Simulation summary

With GGA-PBEsol, we obtain for ZrTiN2 (space group R-3m, No. 166) a unit cell volume (hexagonal axes) of 126.6 Å³ and a number of formula units Z of 3.

With EAM (force field), we obtain for WMoPtAl (space group F-43m, No. 216) a unit cell volume (Z = 4) of 264.0 Å³.

Calculations on ZnIn2Se4 (space group I-4, No. 82) with r²SCAN+D3(BJ) yield a unit cell volume (Z = 2) of 375.5 Å³.

With MACE-MPA-0+D3(BJ) (machine-learned potential), we obtain for ThOHI (space group R-3m, No. 166) a unit cell volume (hexagonal axes) of 494.9 Å³, a number of formula units Z of 6 and a volume per atom of 20.62 Å³.

Calculations on PdZr2 (space group I4/mcm, No. 140) with HSE12s yield a unit cell volume of 241.2 Å³ and a number of atoms in the cell of 12.

With vdW-DF-cx, we obtain for chalcopyrite ZnSiAs2 (space group I-42d, No. 122) a unit cell volume of 354.6 Å³ and a number of formula units Z of 4.

Calculations on AgScW2O8 (space group P1) with r²SCAN yield a unit cell volume (Z = 1) of 152.8 Å³.

With r²SCAN, we obtain for rock-salt RbF (space group Fm-3m) a unit cell volume of 179.0 Å³ and a number of atoms in the cell of 8.

Calculations on Li2GaAlTe4 (space group I-4, No. 82) with HSE06+D3 yield a unit cell volume (16 atoms) of 447.2 Å³.

Calculations on Sr2Zn4AlInSi2 (space group C2) with r²SCAN yield a unit cell volume of 407.5 Å³ and a number of atoms in the cell of 20.

Calculations on Cs2CaICl3 (space group Immm, No. 71) with PET-MAD-S 1.6 (machine-learned potential) yield a unit cell volume of 575.4 Å³ and a number of atoms in the cell of 14.

With SevenNet-0 (machine-learned potential), we obtain for Sc2Ti3Ir (space group R-3m, No. 166) (remark: doubtful: it relaxed to a cell whose proportions differ from the given one's by over 8%) a unit cell volume (hexagonal axes, Z = 3) of 332.9 Å³.

Calculations on Rh2PdIn3 (space group P-3m1, No. 164) with r²SCAN yield a unit cell volume (12 atoms) of 201.4 Å³.

With GGA-PBEsol, we obtain for Ga5Sn (space group Cmmm) a unit cell volume of 232.3 Å³ and a number of atoms in the cell of 12.

With r²SCAN, we obtain for Ho2Pt (space group I4/mcm) a unit cell volume of 297.0 Å³, a number of atoms in the cell of 12 and a volume per atom of 24.75 Å³.

With PET-OMAD-S (machine-learned potential), we obtain for Ge4SnSe2Te3 (space group R3m, No. 160) a unit cell volume (hexagonal axes) of 754.1 Å³ and a number of formula units Z of 3.

With MACE-MPA-0 (machine-learned potential), we obtain for VMo5Si2 (space group P-4m2, No. 115) a unit cell volume of 116.9 Å³, a number of formula units Z of 1 and a volume per atom of 14.62 Å³.

With GGA-PBE, we obtain for Pt2CuAl (space group P4/mmm) a unit cell volume of 56.65 Å³ and a number of atoms in the cell of 4.

Calculations on Hg2SnS4 (space group I-4, No. 82) with r²SCAN+rVV10 yield a unit cell volume (Z = 2) of 350.6 Å³ and a volume per atom of 25.04 Å³.

Calculations on Ta4CoNi (space group I422, No. 97) with GGA-PBE yield a unit cell volume (12 atoms) of 187.7 Å³.

Calculations on M'-type YTaO4 with r²SCAN yield a unit cell volume of 147.2 Å³ and a number of formula units Z of 2.

Calculations on Pt9Au5GeB2 (space group P31m, No. 157) with DFT-LDA yield a unit cell volume of 248.7 Å³ and a number of formula units Z of 1.

With r²SCAN, we obtain for Ir3Cd7 (space group Im-3m, No. 229) a unit cell volume (40 atoms) of 841.6 Å³.

Calculations on SnZrF6 (space group R-3, No. 148) with r²SCAN+D3(BJ) yield a unit cell volume (hexagonal axes, Z = 3) of 512.9 Å³ and a volume per atom of 21.37 Å³.

With SevenNet-l3i5 (machine-learned potential), we obtain for TiNbAs2Cl2 (space group P2/m, No. 10) a unit cell volume (Z = 1) of 124.9 Å³.

With r²SCAN, we obtain for Mg2VN3 (space group Cmcm, No. 63) a unit cell volume (24 atoms) of 268.1 Å³ and a volume per atom of 11.17 Å³.

Calculations on Al3PAs2 (space group Imm2, No. 44) with GFN1-xTB (tight binding) yield a unit cell volume of 258.1 Å³ and a number of atoms in the cell of 12.

With r²SCAN, we obtain for AsB3O6 (space group C2, No. 5) a unit cell volume of 214.3 Å³ and a number of formula units Z of 2.

Calculations on Sn2Te5 (space group C2/m, No. 12) with rev-vdW-DF2 yield a unit cell volume of 484.4 Å³ and a number of formula units Z of 2.

With B1WC, we obtain for CaCdAsH (space group P63mc) a unit cell volume (8 atoms) of 157.2 Å³.

Calculations on InNbO4 (space group F-43m) with r²SCAN yield a unit cell volume (Z = 4) of 706.0 Å³.

Calculations on Al5N4As (space group I-4m2, No. 119) with DFT-LDA yield a unit cell volume of 239.0 Å³ and a number of atoms in the cell of 20.